Calculated properties

* UCe₂LaO₈ (Pmmm, #47): r2SCAN+U average Bader charge of La 2.16 e, average Bader charge of Ce 2.42 e, average Bader charge of U 2.87 e, average Bader charge of O -1.23 e
* NpB₁₂ (Fm3̄m, #225): r2SCAN magnetization M 0.3 μB per atom
* C₁₆H₁₃N₃O₃ (R3, #146): r2SCAN+rVV10 me* in the ab plane 5.2 m₀, conduction-band effective mass along c 1.9 m₀
* W₂ZnMgN₄ (P3̄m1, #164): r2SCAN average volume of magnesium atoms by Bader partitioning 4.4 Å3, average volume of zinc atoms by Bader partitioning 8.3 Å3, average volume of tungsten atoms by Bader partitioning 10.8 Å3, average volume of nitrogen atoms by Bader partitioning 10.9 Å3
* VNbO₅ (Pnma, #62): r2SCAN high-frequency relative permittivity 4.83, frequency of the softest optical mode at the Brillouin-zone center -38 cm-1, highest zone-centre phonon wavenumber with the longitudinal-optical (LO) correction 1049 cm-1
* Ru₂NiSr₆O₁₂ (C2/m, #12): r2SCAN+U C11 209 GPa, C12 83.2 GPa, C13 79.3 GPa, C22 208 GPa, C23 82.7 GPa, C33 233 GPa
* ZnRhTeO6 (P-31c): HSE06 high-frequency relative permittivity 6.00, refractive index (RI) 2.45, Δn 0.595, optical reflectivity at photon energies below Eg 0.176, αe 14.9 Å³ per formula unit
* InPt₅ (P2/m, #10): HSE06 average volume per atom 16 Å³/atom
* TaPdBaKO₆ (P6₃mc, #186): r2SCAN+rVV10 magnetization M 0.0 μB per atom
* C12H32CuLi2O18 (P1): r2SCAN+rVV10 magnetization M 0.0 μB per atom
* ScYS (Pmmn, #59): HSE06 computed band gap 0.0 eV
* BaPdSi (P213): r2SCAN electron-phonon coupling parameter λep 0.18, partial λ of the lowest three phonon branches relative to λ_tot 13 %, superconducting critical temperature Tc 0.00 K, superconducting critical temperature Tc (anisotropic calculation) 0.00 K, phonon-enhanced Sommerfeld coefficient 1.8 mJ/(K² mol of formula units), N_↑(EF) + N_↓(EF) 0.22 per eV per atom
* Zn₄IrZr₅ (P4/mmm, #123): r2SCAN minimum Zr–Ir interatomic distance 2.84 Å, minimum Zr–Zn interatomic distance 2.87 Å
* 1L ZrS₂ on a PtTe electrode: r2SCAN+rVV10 with HSE06 band edges (remark: this method failed a lab check: a barrier's change between two contacts, against spectra) n-type barrier height 0.29 eV, p-type barrier height 1.696 eV
* Tc₇U₄Si₆ (Im3̄m, #229): r2SCAN average volume per atom 16 Å³/atom
* HfPb₂OS₃ (Immm, #71): HSE06 frequency of the lowest Γ-point optical mode (negative values denote imaginary frequencies) -122.0 cm-1
* C₁₂H₁₂O₃SeW (P1̄, #2): r2SCAN+rVV10 minimum H–C interatomic distance 1.08 Å, minimum C–O interatomic distance 1.15 Å, minimum C–C interatomic distance 1.34 Å, minimum W–C interatomic distance 1.97 Å, minimum C–Se interatomic distance 2.00 Å
* ScYB₁₂ (P4/mmm, #123): r2SCAN width of the hyperbolic frequency range 0.00 eV, mean imaginary part of the interband dielectric function from 800 to 2500 nm 5.9
* BiGa₃B₄O₁₂ (R32, #155), temperature: 600 K: r2SCAN lattice contribution to the thermal conductivity along a within one grain of size 100 nm 2.9 W m-1 K-1, κL ∥ b (within one 100 nm grain) 2.9 W m-1 K-1, c-axis lattice thermal conductivity of a single 100 nm grain 2.8 W m-1 K-1
* CoMnTi₆ (I4/mmm, #139): SevenNet-0 (machine-learned potential) G_VRH 25.16 GPa, Young's modulus (Voigt–Reuss–Hill average) 70.21 GPa, C11 161.7 GPa, C12 111.2 GPa, C13 104.7 GPa, C33 104.3 GPa
* ZnRhRuSi (F4̄3m, #216): r2SCAN minimum Rh–Zn interatomic distance 2.55 Å, minimum Ru–Si interatomic distance 2.55 Å, minimum Ru–Zn interatomic distance 2.55 Å
* Pt₅Ni₄ (I4/mmm, #139): r2SCAN ε″ (interband, 0.5 eV) 91, ε″ (interband, 0.75 eV) 51, ε″ (interband, 1 eV) 44, ε″ (interband, 1.25 eV) 39, ε″ (interband, 1.5 eV) 36, ε″ (interband, 2 eV) 25
* Fr3Al2As3 (P21/m): r2SCAN+rVV10 hull distance 0.0 meV per atom, ρ_calc 6.00 g cm⁻³, formation energy with SOC -0.706 eV per atom
* SnNi₆TeSe (I4mm, #107): r2SCAN elastic shear modulus 55.5 GPa, tensile modulus 146 GPa, Poisson's ratio 0.31, ρ_calc 8.69 g cm⁻³, bulk modulus B 129 GPa, elastic anisotropy (universal index) 0.13
* Pd₆MgY (P4/mmm, #123): r2SCAN ΔEf -0.7 eV per atom
* Sn₂MnCl₆ (P4₂/mnm, #136): r2SCAN+U+rVV10 average volume of manganese atoms by Bader partitioning 11.5 Å3, average volume of tin atoms by Bader partitioning 22.4 Å3, average volume of chlorine atoms by Bader partitioning 32.6 Å3
* bilayer with ZrS₂ on top of WSSe: r2SCAN+rVV10 interlayer binding energy 15.8 meV/Å^2, interlayer distance 3.42 Å
* RbSbS₂O₈ (R32, #155): r2SCAN electric field gradient (EFG) Vzz at rubidium nuclei 4.24 ×10²¹ V/m², EFG asymmetry parameter η at the Rb site 0.00, magnitude of the Rb quadrupole coupling constant 13.7 MHz, highest Rb NQR frequency 6.84 MHz, electric field gradient (EFG) Vzz at antimony nuclei -3.61 ×10²¹ V/m², EFG asymmetry parameter η at the Sb site 0.00
* SbTe (P3̄m1, #164), palladium replacing antimony (site 2 of 3), 1 in every 24 substituted: BEEF-vdW (remark: doubtful: it includes the strain energy of another functional's geometry) energy of substitution 0.3 eV
* MoGaCa₂O₆ (P2₁/c, #14): HSE06 high-frequency relative permittivity 4.60, refractive index (RI) 2.15, Δn 0.036, optical reflectivity at photon energies below Eg 0.133, αe 14.8 Å³ per formula unit
* Mn₂Ca₃Si₃O₁₂ (I4₁/a, #88): r2SCAN+U avg. on-site spring constant k of Ca 150 N/m, avg. on-site spring constant k of Mn 313 N/m, avg. on-site spring constant k of Si 667 N/m, avg. on-site spring constant k of O 272 N/m
* AlGa₂In₃N₃As₃ (Cm, #8): r2SCAN DOS near EF (about ±0.4 eV) 0.115 states/eV per atom, ΔH_mix relative to Ga₅AlN₃As₃ (P31m) and In₅AlN₃As₃ (P31m) -92.03 meV per atom